First-principles data

formula  space group  case  method  remark  result  measured
trigonal RbSrNpCl6  P-31c  recoil-free γ-ray resonance absorption by neptunium-237  r2SCAN meta-GGA  -  isomer shift against NpAl2 (Np) 30 mm/s  -
monoclinic NiTeSe4  C2/m  -  r2SCAN+rVV10  -  volume 22.7 Å³/atom  -
hexagonal NaNbSe2  P6_3/mmc  T/K = 300  r2SCAN meta-GGA  -  median free path (heat carriers) 26 nm; median speed (heat carriers) 2.4 km/s; median lifetime (heat carriers) 13 ps  -
TbHo3S6  P21/m  S vacancy, site 2e at 0.11 0.25 0.96, in the growth that favours it most  r2SCAN with HSE06 band edges  further charges may be stable  formation energy with Fermi level in mid gap -0.03 eV  -
orthorhombic Nb3Rh7  Cmmm  (131)-oriented surface  r2SCAN meta-GGA  -  work function 4.62 eV  -
rhombohedral Y2Co17  R-3m  -  r2SCAN meta-GGA  -  states at the Fermi level 0.89 per eV per atom  -
La2CuSb4  P-4m2  -  PBEsol+SOC  -  superconducting temperature at other mu star (0.10) 0.16 K; superconducting temperature at other mu star (0.16) 0.00 K  -
monoclinic Zn3Te2Se  Cc  (101)-oriented surface  r2SCAN+rVV10  -  surface energy 0.46 J/m2  -
rhombohedral CaPuCl6  R-3  -  r2SCAN+rVV10  -  electron effective mass 36.00 m_e  -
β-BaCu4S3 (010) on top of orthorhombic tantalum(V) nitride (001)  -  -  r2SCAN+rVV10  -  work of separation 1.21 J/m²; shortest distance across 1.95 Å; interface dipole -1.16 eV  -
trigonal CaTiTeO6  P312  Sb incorporated on the Te sublattice  HSE06 hybrid DFT  further charges may be stable  transition level above valence band (+1/0) 0.50 eV; transition level below conduction band (+1/0) 3.79 eV; transition level above valence band (0/-1) 1.02 eV; transition level below conduction band (0/-1) 3.28 eV  -
monoclinic GaSe  C2/m  -  r2SCAN+rVV10 shifted to the HSE06 gap  -  refractive index at 589 nm (along b) 2.88; refractive index at 589 nm (along c) 2.92; refractive index at 589 nm (perpendicular to the bc plane) 3.01  GaSe (phase not stated): refractive index = 2.9 (single crystal, at 1152.3 nm, in the basal plane), refractive index = 2.54 (single crystal, at 1152.3 nm, along c)